With r2SCAN, we obtain for Hf₃N₄ (space group #12) (at 600 K) a cubic forces at classical thermal displacements percent of harmonic of 16, a four phonon percent of heat carrying phonons scattering of 10 and a tunnelling percent of conductivity of 8.
Calculations on Ba₃CoSb₂O₉ (space group #164) (at 300 K) with r²SCAN+U yield a cubic forces at classical thermal displacements percent of harmonic of 16, a four phonon percent of heat carrying phonons scattering of 8 and a tunnelling percent of conductivity of 9.
With r2SCAN, we obtain for BeCdSn₂P₄ (space group #82) (at 600 K) a cubic forces at classical thermal displacements percent of harmonic of 24, a four phonon percent of heat carrying phonons scattering of 15 and a tunnelling percent of conductivity of 1.
Calculations on Li₂ZnW₂O₈ (space group #2) (at 600 K) with r2SCAN yield a cubic forces at classical thermal displacements percent of harmonic of 21, a four phonon percent of heat carrying phonons scattering of 20 and a tunnelling percent of conductivity of 34.
With r²SCAN+rVV10, we obtain for InSiTe (space group #166) (at 600 K) a cubic forces at classical thermal displacements percent of harmonic of 24, a four phonon percent of heat carrying phonons scattering of 33 and a tunnelling percent of conductivity of 1.
With r2SCAN, we obtain for Mg₃SeS₂ (space group #71) (at 600 K) a cubic forces at classical thermal displacements percent of harmonic of 27, a four phonon percent of heat carrying phonons scattering of 18 and a tunnelling percent of conductivity of 13.
With r²SCAN+U, we obtain for cubic perovskite RbUO₃ (at 300 K) a cubic forces at classical thermal displacements percent of harmonic of 15, a four phonon percent of heat carrying phonons scattering of 9 and a tunnelling percent of conductivity of 3.
With r²SCAN+rVV10, we obtain for Cd₄Te₃Se (space group #25) (at 300 K) a cubic forces at classical thermal displacements percent of harmonic of 24, a four phonon percent of heat carrying phonons scattering of 29 and a tunnelling percent of conductivity of 3.
With r2SCAN, we obtain for Li₂SeO₄ (space group #148) (at 300 K) a cubic forces at classical thermal displacements percent of harmonic of 17, a four phonon percent of heat carrying phonons scattering of 17 and a tunnelling percent of conductivity of 13.
Calculations on CaLa2Se4 (space group P2/m) (at 600 K) with r²SCAN+rVV10 yield a cubic forces at classical thermal displacements percent of harmonic of 27, a four phonon percent of heat carrying phonons scattering of 11 and a tunnelling percent of conductivity of 10.
With r2SCAN, we obtain for Ba₃GdRe₂O₉ (space group #194) (at 300 K) a cubic forces at classical thermal displacements percent of harmonic of 16, a four phonon percent of heat carrying phonons scattering of 23 and a tunnelling percent of conductivity of 24.
Calculations on MgH₂Se₂O₈ (space group #14) (at 300 K) with r2SCAN yield a cubic forces at classical thermal displacements percent of harmonic of 17.
Calculations on ScAsO₄ (space group #63) (at 300 K) with r2SCAN yield a cubic forces at classical thermal displacements percent of harmonic of 15, a four phonon percent of heat carrying phonons scattering of 4 and a tunnelling percent of conductivity of 4.
With r2SCAN, we obtain for spinel CdRh₂O₄ (at 600 K) a cubic forces at classical thermal displacements percent of harmonic of 20, a four phonon percent of heat carrying phonons scattering of 8 and a tunnelling percent of conductivity of 5.
With r2SCAN, we obtain for KYbS₂ (space group #166) (at 300 K) a cubic forces at classical thermal displacements percent of harmonic of 21, a four phonon percent of heat carrying phonons scattering of 11 and a tunnelling percent of conductivity of 1.
With r²SCAN+rVV10, we obtain for BaSeS₂ (space group #113) (at 600 K) a cubic forces at classical thermal displacements percent of harmonic of 29, a four phonon percent of heat carrying phonons scattering of 12 and a tunnelling percent of conductivity of 10.